DFT results

At the r2SCAN level, the (0001) surface of Ta14AuS2 [R-3] (ending in Ta3S over Ta) shows a tensile surface stress averaged over directions of 3.3 N/m.

At the r²SCAN+U+rVV10 level, alpha-FeSO3·3H2O shows an elastic constant (C44) of 26.5 GPa, an elastic constant (C55) of 22.8 GPa, an elastic constant (C66) of 16.4 GPa, an elastic constant (C15) of 7.5 GPa, an elastic constant (C25) of -6.6 GPa and an elastic constant (C35) of 0.1 GPa.

According to r2SCAN, Fe4Ru5Rh3Sn4 [P-43m, #215] has a formation energy of -0.23 eV/atom.

At the r2SCAN level, the (-112) surface plane of Ge4SeS3 [P-1, #2] shows a surface energy of 0.21 J/m2.

According to r2SCAN, VNi3Pd2 [Cmmm, #65] has a states at the Fermi level per eV per atom of its element (V 3d) of 1.26, a states at the Fermi level per eV per atom of its element (Ni 3d) of 0.84 and a states at the Fermi level per eV per atom of its element (Pd 4d) of 0.45.

According to HSE06, HgZnO2 [R3m, #160] has a formation energy of -0.76 eV/atom.

At the r2SCAN level, RbTl2Al3F12 [R-3m, #166] shows a mean electron effective mass of 1.50 m_e.

At the r2SCAN level, NaCa2Zn4N4F [P21/m, #11] shows a net magnetic moment of 0.00 μB/atom.